Simulation summary

Compound  Symmetry  Method  Remark  Result
LiRuSn₄  I4/mcm, No. 140  r²SCAN  -  electrons per atom (filled shells, Ru 4d) 7.6; band centre from the Fermi level (filled shells, Ru 4d) -2.04 eV; electrons per atom (filled shells, Sn 5s) 1.5; band centre from the Fermi level (filled shells, Sn 5s) -7.03 eV; electrons per atom (filled shells, Sn 5p) 2.6; band centre from the Fermi level (filled shells, Sn 5p) -3.11 eV
Rb₆Si₂O₇  P2₁/c, No. 14  r²SCAN  -  electron Frohlich coupling 3.47; electron polaron binding 134 meV; electron polaron mass 0.94 m_e; hole Frohlich coupling 10.6; mean longitudinal polar phonon 37 meV
In2SeS  P3m1  r2SCAN and r2SCAN+rVV10  signs depend on the cell's orientation  ions' part of the Pockels coefficient (r33) 0.14 pm/V; ions' part of the Pockels coefficient (r51) -4.43 pm/V; ions' part of the Pockels coefficient (r22) -4.09 pm/V; ions' part of the Pockels coefficient (r13) -0.57 pm/V
Y₂Ni₂Au  Cmmm, No. 65  r²SCAN  -  elastic constant (C11) 137 GPa; elastic constant (C12) 83.9 GPa; elastic constant (C13) 79.7 GPa; elastic constant (C22) 175 GPa; elastic constant (C23) 70.0 GPa; elastic constant (C33) 130 GPa